{"compound": "SnH5C2PO3", "space_group": "Cc", "system": "electrons", "method": "r²SCAN + spin-orbit coupling", "Seebeck coefficient at 900 K (doping 1e+18 per cm³) [μV/K]": -666, "Seebeck coefficient at 900 K (doping 1e+19 per cm³) [μV/K]": -468, "Seebeck coefficient at 900 K (doping 1e+20 per cm³) [μV/K]": -270, "Seebeck coefficient at 900 K (doping 1e+21 per cm³) [μV/K]": -81}
{"compound": "ThRu4P12", "space_group": "No. 204", "system": "p-type carriers", "method": "r²SCAN + spin-orbit coupling", "remark": "The undoped crystal's own electrons and holes change the coefficient by 10 μV/K or more up to 10¹⁸ per cm³ at 300 K, up to 10¹⁹ at 600 K and up to 10²⁰ at 900 K, and the second set's often at heavier doping and lower temperature too. Those values hang on the gap, and on giving electrons and holes the same relaxation time. r2SCAN usually makes a gap too narrow. HSE06 gives these bands a gap of 0.37 eV", "Seebeck coefficient at 900 K (doping 1e+18 per cm³) [μV/K]": 62, "Seebeck coefficient at 900 K (doping 1e+19 per cm³) [μV/K]": 75, "Seebeck coefficient at 900 K (doping 1e+20 per cm³) [μV/K]": 100}
{"compound": "Rb2TiF6", "space_group": "P63mc", "system": "electrons", "method": "r²SCAN + spin-orbit coupling", "remark": "The electrons are so heavy that they may hop rather than move in bands, which the calculation assumes", "Seebeck coefficient at 900 K (doping 1e+18 per cm³) [μV/K]": -913, "Seebeck coefficient at 900 K (doping 1e+19 per cm³) [μV/K]": -714, "Seebeck coefficient at 900 K (doping 1e+20 per cm³) [μV/K]": -516, "Seebeck coefficient at 900 K (doping 1e+21 per cm³) [μV/K]": -316}
{"compound": "GaOF", "space_group": "No. 92", "system": "CB electrons", "method": "HSE06 + spin-orbit coupling", "Seebeck coefficient at 900 K (doping 1e+18 per cm³) [μV/K]": -511, "Seebeck coefficient at 900 K (doping 1e+19 per cm³) [μV/K]": -315, "Seebeck coefficient at 900 K (doping 1e+20 per cm³) [μV/K]": -137}
{"compound": "benitoite-type BaSnSi3O9", "system": "CB electrons", "method": "r²SCAN + spin-orbit coupling", "Seebeck coefficient at 900 K (doping 1e+18 per cm³) [μV/K]": -553, "Seebeck coefficient at 900 K (doping 1e+19 per cm³) [μV/K]": -356, "Seebeck coefficient at 900 K (doping 1e+20 per cm³) [μV/K]": -172}
{"compound": "Ag2HgGeSe3S", "space_group": "No. 8", "system": "CB electrons", "method": "r²SCAN + spin-orbit coupling", "remark": "The undoped crystal's own electrons and holes change the coefficient by 10 μV/K or more up to 10¹⁸ per cm³ at 600 K and up to 10¹⁹ at 900 K, and the second set's often at heavier doping and lower temperature too. Those values hang on the gap, and on giving electrons and holes the same relaxation time. r2SCAN usually makes a gap too narrow. HSE06 gives these bands a gap of 0.82 eV", "Seebeck coefficient at 900 K (doping 1e+18 per cm³) [μV/K]": -146, "Seebeck coefficient at 900 K (doping 1e+19 per cm³) [μV/K]": -167, "Seebeck coefficient at 900 K (doping 1e+20 per cm³) [μV/K]": -96}
{"compound": "RhAsSe", "space_group": "No. 198", "system": "p-type carriers", "method": "r²SCAN + spin-orbit coupling", "remark": "The undoped crystal's own electrons and holes change the coefficient by 10 μV/K or more up to 10¹⁸ per cm³ at 900 K, and the second set's often at heavier doping and lower temperature too. Those values hang on the gap, and on giving electrons and holes the same relaxation time. r2SCAN usually makes a gap too narrow. HSE06 gives these bands a gap of 1.47 eV", "Seebeck coefficient at 900 K (doping 1e+18 per cm³) [μV/K]": 533, "Seebeck coefficient at 900 K (doping 1e+19 per cm³) [μV/K]": 534, "Seebeck coefficient at 900 K (doping 1e+20 per cm³) [μV/K]": 341, "Seebeck coefficient at 900 K (doping 1e+21 per cm³) [μV/K]": 157}
{"compound": "Sr2PbO4-type Cd2SnO4", "system": "p-type carriers", "method": "HSE06 + spin-orbit coupling", "Seebeck coefficient at 900 K (doping 1e+18 per cm³) [μV/K]": 840, "Seebeck coefficient at 900 K (doping 1e+19 per cm³) [μV/K]": 642, "Seebeck coefficient at 900 K (doping 1e+20 per cm³) [μV/K]": 444, "Seebeck coefficient at 900 K (doping 1e+21 per cm³) [μV/K]": 246}